Simulation summary

With r²SCAN+rVV10, we obtain for chalcopyrite LiInTe2 a unit-cell volume of 522.7 Å³ and a number of atoms in the cell of 16. With rev-vdW-DF2, we obtain for AgCNS (space group R3m) a unit-cell volume (hexagonal axes) of 270.9 Å³, a number of atoms in the cell of 12 and a volume per atom of 22.58 Å³. Calculations on FeGaAl (space group I4mm) with DFT (r2SCAN) yield a unit-cell volume (Z = 2) of 77.58 Å³. With MEAM (force field), we obtain for hexagonal close-packed Y a unit-cell volume (2 atoms) of 66.35 Å³ and a volume per atom of 33.17 Å³. Calculations on geikielite (MgTiO3) (space group R-3) with DFT (r2SCAN) yield a unit-cell volume (hexagonal axes, Z = 6) of 306.7 Å³. With DFT (r2SCAN), we obtain for BaPd5Sn3 (space group Cmcm) a unit-cell volume of 780.1 Å³ and a number of atoms in the cell of 36. Calculations on Li2O (space group Pn-3m) with PBE+D3(BJ) yield a unit-cell volume of 69.58 Å³, a number of formula units Z of 2 and a volume per atom of 11.60 Å³. With DFT (r2SCAN), we obtain for Lu2YPt2 (space group P2_1/m) a unit-cell volume (10 atoms) of 243.5 Å³ and a volume per atom of 24.35 Å³. With r²SCAN+rVV10, we obtain for WI4F2 (space group C2/m) a unit-cell volume of 419.9 Å³ and a number of formula units Z of 2. Calculations on CaCoPdGe2 (space group I-4m2) with PET-OMat-S (machine-learned potential) yield a unit-cell volume (10 atoms) of 179.3 Å³. Calculations on TaMnRh2 (space group P4/mmm) with HSEsol (remark: doubtful: it relaxed to a cell whose proportions differ from the given one's by over 8%) yield a unit-cell volume of 57.92 Å³ and a number of formula units Z of 1. Calculations on Be15GaSn16P32 (space group P-4) with HSEsol yield a unit-cell volume (Z = 1) of 1246 Å³ and a volume per atom of 19.47 Å³. Calculations on Zn2SnSiO6 (space group R3) with rigid-ion Morse (force field) yield a unit-cell volume (hexagonal axes) of 303.8 Å³, a number of atoms in the cell of 30 and a volume per atom of 10.13 Å³. Calculations on NdYSeS2 (space group Pnma) with HSE06+D3 yield a unit-cell volume (Z = 4) of 448.4 Å³. Calculations on SnO2 (space group P6_422) with DFT (r2SCAN) yield a unit-cell volume of 205.7 Å³, a number of atoms in the cell of 9 and a volume per atom of 22.85 Å³. Calculations on Pt3SSe2Te3 (space group Cm) with rVV10 yield a unit-cell volume (Z = 2) of 422.2 Å³. Calculations on EuMoO4 (space group I41/a) with DFT (r2SCAN) yield a unit-cell volume of 332.9 Å³, a number of atoms in the cell of 24 and a volume per atom of 13.87 Å³. Calculations on ZrSi5N8 (space group I-4) with vdW-DF3-opt2 yield a unit-cell volume of 298.1 Å³ and a number of atoms in the cell of 28. With PBE+D3(BJ), we obtain for 1T-SnSe2 a unit-cell volume (Z = 1) of 76.72 Å³ and a volume per atom of 25.57 Å³. Calculations on Sr2ScTaO6 (space group P4/mmm) with DFT (r2SCAN) yield a unit-cell volume (10 atoms) of 133.7 Å³ and a volume per atom of 13.37 Å³. Calculations on CrSi2 (space group Fm-3m) with PW91 yield a unit-cell volume of 182.2 Å³ and a number of atoms in the cell of 12. Calculations on MgZr2O5 (space group Cmcm) with MACE-MPA-0 (machine-learned potential) yield a unit-cell volume (32 atoms) of 449.6 Å³. Calculations on Co3NiCu2Sn2 (space group Fmmm) with DFT (r2SCAN) (remark: doubtful: it relaxed to a cell whose proportions differ from the given one's by over 8%) yield a unit-cell volume of 426.1 Å³ and a number of formula units Z of 4. Calculations on HoLuS3 (space group R32) with r²SCAN+rVV10 yield a unit-cell volume (hexagonal axes, Z = 6) of 723.3 Å³.